DFT results

Compound, Symmetry, Case, Functional, Remark, Result
Ag5Br5Cl2, P-1, -, r²SCAN+rVV10, -, formation energy -0.44 eV per atom
Ca4RhSr, Immm, -, r2SCAN, -, unscreened plasma energy of free electrons 3.12 eV; least unscreened plasma energy over polarisations 2.72 eV; lowest plasmon 8.22 eV; plasmonic quality −ε1/ε2 at 633 nm 1.0; sunlight absorbed by an opaque piece 36 %; daylight through a 10 nm film 57 %
RhSr6Zn2, P21/c, -, r2SCAN, -, site moments (Rh) 0.05 μB; site moments (Zn) 0.08 μB
Al2CMnTa3, Fd-3m, -, r2SCAN, -, "electrons per atom (filled shells, C 2p) 3.3; band centre from the Fermi level (filled shells, C 2p) -4.65 eV"
orthorhombic Al2TiO5(010)/orthorhombic MgTi2O5(001), -, -, r²SCAN+rVV10, -, work of separation 1.41 J/m²; shortest distance across 1.82 Å; interface dipole 2.27 eV
CMn2Si2Y, P4/mmm, -, r2SCAN, -, nearest neighbours (Mn–C) 1.98 Å; nearest neighbours (Si–Si) 2.33 Å; nearest neighbours (Y–C) 2.63 Å
Bi2Mg2Zn, Ibam, -, r²SCAN+rVV10, -, elastic constant (C44) 30.3 GPa; elastic constant (C55) 30.2 GPa; elastic constant (C66) 13.4 GPa
Zr2Ni3P3, Pnma, -, PBEsol, -, superconducting gap 0.020 meV; London penetration depth 100 nm; coherence length 1700 nm; Sommerfeld coefficient with phonon enhancement 13 mJ/(K² mol of formula units); states of both spins at Fermi level 0.51 per eV per atom; plasma energy 2.3 eV
Ga4Ge2Sc3, P-62m, "(10-10) slab, 17.8 Å thick", HSE06, doubtful: it includes the strain energy of another functional's geometry, surface energy 0.95 J/m²
As3In6N2P, P3m1, -, PBEsol, -, elastic constant C33 136.2 GPa; elastic constant C44 24.44 GPa; Poisson's ratio (Hill average) 0.330; Vickers hardness (empirical estimate) 3.972 GPa; longitudinal speed of sound in a polycrystal 4.221 km/s; transverse speed of sound in a polycrystal 2.125 km/s
Rb2U3SnS8, R3m, -, r²SCAN+rVV10, -, effective density of valence states at 300 K 5.4e+20 per cm³; distance to the next valence band of its spin 0.00 eV; distance to the valence top of the other spin 1.24 eV
Ag2Se3Si, Cmc21, -, r²SCAN+rVV10, -, distance to the next valence band 0.20 eV